{"formula": "Cd4SSe2Te", "sg": "Amm2", "case": "at 4 GPa", "xc": "PBEsol", "cell volume per atom [A^3/atom]": 26.9}